First-principles data

At the PBEsol+DMFT level, CaTiBr5 (C2/c) shows a long-time d-shell moment in the paramagnet (maximum over sites) of 1.019 μ_B and a largest instantaneous d-shell magnetic moment of 1.447 μ_B. At the HSE06 + SOC level, hole transport in ordered ZnTe0.25Se0.75 (R3m) shows a highest power factor normalised by the relaxation time at 300 K of 3.9 ×10¹⁰ W/(m K² s), a highest power factor normalised by the relaxation time at 600 K of 6.9 ×10¹⁰ W/(m K² s) and a highest power factor normalised by the relaxation time at 900 K of 9.5 ×10¹⁰ W/(m K² s). According to r2SCAN meta-GGA, Ca2MgZn4Al3 (P-4m2) has a 3d orbital population per Zn atom (occupied states) of 10, a barycentre of the filled part of the Zn 3d band referenced to the Fermi energy of -7.48 eV, a 3p orbital population per Al atom (occupied states) of 3.4 and a barycentre of the filled part of the Al 3p band referenced to the Fermi energy of -2.33 eV. At the r2SCAN meta-GGA level, LaCeAg2O2Se2 (P4mm) shows an energy above the convex hull of 15 meV per atom, a cohesive energy of the solid of 5.24 eV atom⁻¹ and a ρ_calc of 7.16 g/cc.